Calculations on tetragonal Hf4Co5Zn (P4/mmm, tetragonal) with r2SCAN meta-GGA yield a magnetisation μ_0M of 0.22 T and a P(E_F) of 51 %. Calculations on tetragonal Ni17Ge4Se4 (P4mm, tetragonal) with r2SCAN+rVV10 yield a magnetisation μ_0M of 0.005 T and a P(E_F) of 2 %. Calculations on rhombohedral BaSrNiRh (R3m, rhombohedral) with r2SCAN+rVV10 yield a magnetisation μ_0M of 0.056 T and a P(E_F) of -23 %. With r2SCAN meta-GGA, we obtain for tetragonal Fe2Rh4ZnAl (P4/mmm, tetragonal) a magnetisation μ_0M of 0.99 T and a P(E_F) of 51 %. Calculations on monoclinic Li2UNp2S6 (C2/m, monoclinic) with r2SCAN meta-GGA yield a magnetisation μ_0M of 0.45 T. Calculations on rhombohedral BaAlF6 (R-3m, rhombohedral) with r2SCAN meta-GGA yield a magnetisation μ_0M of 0.11 T and a P(E_F) of -100 %. Calculations on CoNi3 (R-3m) with r2SCAN meta-GGA yield a magnetisation μ_0M of 1.10 T and a P(E_F) of -73 %. Experiment gives Co0.25Ni0.75 (alloy, fcc, Fm-3m) a saturation moment per atom of 0.876 μB (298 K). With r2SCAN meta-GGA, we obtain for tetragonal Ti2MnFe (P4/mmm, tetragonal) a magnetisation μ_0M of 0.33 T and a P(E_F) of -38 %. With r2SCAN meta-GGA, we obtain for monoclinic Sr8Ga2Ge (C2/m, monoclinic) a magnetisation μ_0M of 0.055 T and a P(E_F) of 92 %. With r2SCAN+U, we obtain for Rb3K3PuBr8 (R-3m) a magnetisation μ_0M of 0.11 T. Calculations on monoclinic Rb2CeP2S7 (C2, monoclinic) with r2SCAN+rVV10 yield a magnetisation μ_0M of 0.035 T. With r2SCAN meta-GGA, we obtain for tetragonal Li2NpPuN4 (I-4m2, tetragonal) a magnetisation μ_0M of 0.56 T. Calculations on Am2AuP2O (C2/m) with r2SCAN meta-GGA yield a magnetisation μ_0M of 1.20 T and a P(E_F) of 83 %. Calculations on tetragonal BaMg30CrO32 (P4/mmm, tetragonal) with r2SCAN+U yield a magnetisation μ_0M of 0.074 T. Calculations on tetragonal Sr2FeTiO6 (P4/mmm, tetragonal) with r2SCAN+U yield a magnetisation μ_0M of 0.40 T. With r2SCAN meta-GGA, we obtain for tetragonal CrMn5Fe2 (I4/mmm, tetragonal) a magnetisation μ_0M of 1.19 T and a P(E_F) of -70 %.